Calculated properties

crystal & space group & method & result \\
\hline
tetragonal O$_7$Sr$_3$TiV & I4mm, no. 107 & r2SCAN+U & ΔE$_{hull}$ 4 meV/atom; crystallographic density D$_x$ 5.13 g cm⁻³ \\
monoclinic BiBr$_6$NaRb$_2$ & P2$_1$/c, no. 14 & r2SCAN+rVV10 & ΔE$_{hull}$ 7 meV/atom; cohesive energy E$_c$ 2.95 eV atom⁻¹; crystallographic density D$_x$ 4.26 g cm⁻³; formation energy per atom including spin-orbit coupling -1.484 eV atom⁻¹ \\
AcMoO4Br & C2/m & DFT-r2SCAN & ΔE$_{hull}$ 34 meV/atom; cohesive energy E$_c$ 5.83 eV atom⁻¹; crystallographic density D$_x$ 5.16 g cm⁻³; formation energy per atom including spin-orbit coupling -2.700 eV atom⁻¹ \\
hexagonal GaInSe$_3$ & P6$_1$, no. 169 & r2SCAN+rVV10 & ΔE$_{hull}$ 0.0 meV/atom; cohesive energy E$_c$ 3.45 eV atom⁻¹; crystallographic density D$_x$ 5.27 g cm⁻³ \\